Simulation summary

* AgPt₄Se₈ [F-43m, #216]: r2SCAN distance to the convex hull 36 meV per atom, cohesive energy 3.91 eV/atom, DOS at the Fermi level 0.43 per eV per atom, unrenormalised electronic heat capacity coefficient 13.3 mJ/(mol K²), crystallographic density Dx 8.37 g/cm3, E_form (SOC) -0.378 eV/atom
* Th₃VN₆ [Cmc2₁, #36]: r2SCAN distance to the convex hull 8 meV per atom, cohesive energy 6.73 eV/atom, DOS at the Fermi level 0.33 per eV per atom, unrenormalised electronic heat capacity coefficient 7.8 mJ/(mol K²), crystallographic density Dx 8.81 g/cm3, E_form (SOC) -1.610 eV/atom
* La₂Pd₃InGa₄ [P-4m2, #115]: r2SCAN distance to the convex hull 25 meV per atom, cohesive energy 4.20 eV/atom, DOS at the Fermi level 0.51 per eV per atom, unrenormalised electronic heat capacity coefficient 12.1 mJ/(mol K²), crystallographic density Dx 8.05 g/cm3
* V2MoTe6 [C2/m]: r2SCAN+rVV10 distance to the convex hull 117 meV per atom, cohesive energy 3.78 eV/atom, DOS at the Fermi level 0.34 per eV per atom, unrenormalised electronic heat capacity coefficient 7.29 mJ/(mol K²), crystallographic density Dx 6.92 g/cm3, E_form (SOC) -0.346 eV/atom
* Sr₂Ag₃AlGe₄ [P-4m2, #115]: r2SCAN distance to the convex hull 57 meV per atom, cohesive energy 3.47 eV/atom, DOS at the Fermi level 0.26 per eV per atom, unrenormalised electronic heat capacity coefficient 6.1 mJ/(mol K²), crystallographic density Dx 6.32 g/cm3
* Mg₄PdSn [C2/c, #15]: r2SCAN distance to the convex hull 69 meV per atom, cohesive energy 2.69 eV/atom, DOS at the Fermi level 0.33 per eV per atom, unrenormalised electronic heat capacity coefficient 4.74 mJ/(mol K²), crystallographic density Dx 4.10 g/cm3, E_form (SOC) -0.325 eV/atom
* HfVCo [Amm2]: r2SCAN distance to the convex hull 84 meV per atom, cohesive energy 5.44 eV/atom, DOS at the Fermi level 0.82 per eV per atom, unrenormalised electronic heat capacity coefficient 5.82 mJ/(mol K²), crystallographic density Dx 10.82 g/cm3, E_form (SOC) -0.196 eV/atom
* CaPd₃In₆ [P2₁/m, #11]: r2SCAN distance to the convex hull 71 meV per atom, cohesive energy 3.39 eV/atom, DOS at the Fermi level 0.35 per eV per atom, unrenormalised electronic heat capacity coefficient 8.3 mJ/(mol K²), crystallographic density Dx 7.97 g/cm3